Calculations on zinc-blende BP in F-43m with r²SCAN with HSE06 band edges yield a p-type pinning energy E_pin(p) − E_VBM of -0.94 eV and an n-type doping limit below the CBM of -1.01 eV. With r²SCAN with HSE06 band edges, we obtain for MgHgS2 in P3m1 a p-type pinning energy E_pin(p) − E_VBM of 0.18 eV and an n-type doping limit below the CBM of -0.33 eV. Calculations on orthorhombic PrBO₃ in Pnma with r²SCAN with HSE06 band edges (remark: only lower bounds) yield a p-type pinning energy E_pin(p) − E_VBM of 0.81 eV. Calculations on CsErCdTe3 in Cmcm with r²SCAN+rVV10 with HSE06 band edges yield a p-type pinning energy E_pin(p) − E_VBM of -0.33 eV and an n-type doping limit below the CBM of 0.46 eV. With r²SCAN with HSE06 band edges, we obtain for AlSiP3 in Pnma (remark: only lower bounds) a p-type pinning energy E_pin(p) − E_VBM of -0.15 eV and an n-type doping limit below the CBM of -0.34 eV.